Simulation summary

monoclinic HfO$_2$ in P2$_1$/c, no. 14, calcium-strontium pair (Ca$_\text{Hf}$–Sr$_\text{Hf}$) / r²SCAN (remark: the host may rearrange around Ca_Hf–Sr_Hf(-2)) / metastable transition level ε(2-/3-) measured from the VBM 1.45 eV
hexagonal La2O3 in P-3m1, Ge on La's site next to interstitial H / r²SCAN (remark: the host may rearrange around Ge_La–H_i(-2)) / metastable transition level ε(-/2-) measured from the VBM 2.12 eV